Simulation summary

ZrV2N (P4/nmm); PET-OMat-S (machine-learned potential); unit cell volume: 105.3 Å³; number of atoms in the cell: 8
CaMg2Bi2 (P-3m1, #164); DFT-PBE; conventional cell volume: 153.3 Å³; number of atoms in the cell: 5
Ni2CuAl5 (Imm2, #44); DFT-r2SCAN; volume of the conventional unit cell (16 atoms): 209.7 Å³; volume per atom: 13.11 Å³
BaNi2Zn3 (Cmcm, #63); PET-OMat-S (machine-learned potential); unit cell volume: 440.8 Å³; number of formula units Z: 4
NaCl-type SrS; r²SCAN+D3(BJ); volume of the conventional unit cell: 217.6 Å³; number of atoms in the cell: 8
LiFeTiO4 (Imma, #74); r²SCANh; unit cell volume (Z = 4): 292.3 Å³; volume per atom: 10.44 Å³
HfNb2VC3N (P4/mmm, #123); DFT-r2SCAN; unit cell volume (8 atoms): 88.32 Å³
PtAu (P-6m2, #187); EAM (force field); unit-cell volume: 32.18 Å³; number of formula units Z: 1
LiLuTe2 (P-3m1, #164); r²SCAN+D3(BJ)-ATM; volume of the unit cell: 108.5 Å³; number of atoms in the cell: 4
BaAsH (P2_1/m, #11); DFT-PBEsol; unit-cell volume: 150.3 Å³; number of atoms in the cell: 6
FePd3 (R-3m, #166); DFT-PBEsol; volume of the unit cell (hexagonal axes): 167.3 Å³; number of formula units Z: 3
ZrPd8 (I4/mmm, #139); GFN1-xTB (tight binding); conventional cell volume: 298.4 Å³; number of formula units Z: 2
SrZrGe2O7 (C2); DFT-HSE06; unit-cell volume: 306.9 Å³; number of atoms in the cell: 22
SnTeS (P42mc); HSE06+D3(BJ); conventional cell volume: 174.6 Å³; number of formula units Z: 2
Ga3BN2P2 (Pm, #6); DFT-r2SCAN; conventional cell volume: 108.8 Å³; number of formula units Z: 1; volume per atom: 13.60 Å³
KO (C2/m, #12); DFT (LDA); unit cell volume (8 atoms): 140.7 Å³